Calculated properties

## sulvanite Cu3NbS4 (P-43m)
r2SCAN+D3 results
heat of formation: -0.67 eV/atom

## ZnIn6Ga3 (P21/c)
r2SCAN meta-GGA results
heat of formation: 0.04 eV/atom

## Tl6I5Br (C2/m)
r2SCAN+rVV10 results
heat of formation: -0.74 eV/atom

## tetragonal NbAu (P4/nmm, no. 129)
optB88-vdW results
heat of formation: -0.13 eV/atom

## Ba16GaZr3O24 (P1)
r2SCAN0 results
heat of formation: -2.96 eV/atom

## cubic GaV4Te4Se4 (F-43m, no. 216)
r2SCAN meta-GGA results
heat of formation: -0.73 eV/atom

## LaNi4In (Cmmm)
r2SCAN meta-GGA results
heat of formation: -0.28 eV/atom

## La4Zn2Mg (R-3m)
SG4 results
heat of formation: -0.10 eV/atom

## tetragonal Y3Au2Zn (P4/mmm, no. 123)
r2SCAN meta-GGA results
heat of formation: -0.76 eV/atom

## orthorhombic LaCoSn4 (Cmcm, no. 63)
WC results
remark: doubtful: it includes the strain energy of another functional's geometry
heat of formation: -0.37 eV/atom

## monoclinic C10H16BrCuN4S2 (C2/c, no. 15)
r2SCAN+rVV10 results
heat of formation: -0.11 eV/atom

## rhombohedral CdHg2Zn2Se5 (R3m, no. 160)
DFT-LDA results
heat of formation: -0.42 eV/atom

## orthorhombic Pr2Co2Al (Immm, no. 71)
r2SCAN meta-GGA results
heat of formation: -0.12 eV/atom

## monoclinic NiPd2Te6 (C2/m, no. 12)
r2SCAN+rVV10 results
heat of formation: -0.31 eV/atom

## cubic Y4Ga12Sn (Im-3m, no. 229)
r2SCAN meta-GGA results
heat of formation: -0.48 eV/atom

## orthorhombic YSe3 (Cmcm, no. 63)
r2SCAN+rVV10 results
heat of formation: -1.38 eV/atom

## orthorhombic MnZn6Ga (Amm2, no. 38)
r2SCAN meta-GGA results
heat of formation: -0.01 eV/atom

## triclinic CsZrPS5 (P-1, no. 2)
r2SCAN+rVV10 results
heat of formation: -1.22 eV/atom

## monoclinic InAl2P3 (Cc, no. 9)
r2SCAN+rVV10 results
heat of formation: -0.60 eV/atom

## orthorhombic SiSe (Cmc21, no. 36)
HSE06 hybrid DFT results
remark: doubtful: it includes the strain energy of another functional's geometry
heat of formation: -0.34 eV/atom

## trigonal B2S3 (P3121, no. 152)
r2SCAN meta-GGA results
heat of formation: -0.39 eV/atom
expt.: B2S3 (phase not stated): formation enthalpy = -238 kJ/mol (298 K)

## rhombohedral La2Y2Zn3Ga (R3m, no. 160)
r2SCAN-L results
remark: doubtful: it includes the strain energy of another functional's geometry
heat of formation: -0.41 eV/atom

## rhombohedral Li4BaAs2 (R-3m, no. 166)
DFT-LDA results
remark: doubtful: it includes the strain energy of another functional's geometry
heat of formation: -0.88 eV/atom

## orthorhombic Nd3Si2O8Cl (Pnma, no. 62)
r2SCAN meta-GGA results
heat of formation: -3.45 eV/atom

## orthorhombic Mg4Ag11Be (Amm2, no. 38)
r2SCAN meta-GGA results
heat of formation: -0.07 eV/atom

## Mg6Bi2PN (Fm-3m)
r2SCAN meta-GGA results
heat of formation: -0.57 eV/atom

## rhombohedral Pb3MgSnTe5 (R3m, no. 160)
rev-vdW-DF2 results
heat of formation: -0.50 eV/atom

## CaLaAl2Si2 (P-3m1)
TM results
heat of formation: -0.53 eV/atom

## Sc8ThGe2S8 (P2/m)
r2SCAN meta-GGA results
heat of formation: -1.90 eV/atom

## orthorhombic Mn3Pt2Ni5 (Pmmm, no. 47)
DFT (PBEsol) results
heat of formation: -0.02 eV/atom

## RbMgInCl6 (P312)
r2SCAN+rVV10 results
heat of formation: -1.93 eV/atom

## ScRhCuAu (Pmmm)
r2SCAN meta-GGA results
heat of formation: -0.65 eV/atom